When Sc2HfNi4Si4 (space group Immm) is calculated with r2SCAN, the electric field gradient V_zz at Sc is 1.22 ×10²¹ V/m², the electric field gradient asymmetry η at the scandium nucleus is 0.98, the Sc quadrupolar coupling constant C_Q (absolute value) is 6.50 MHz, the highest-frequency Sc NQR line is 1.25 MHz, the electric field gradient V_zz at Hf is 3.82 ×10²¹ V/m² and the electric field gradient asymmetry η at the hafnium nucleus is 0.26.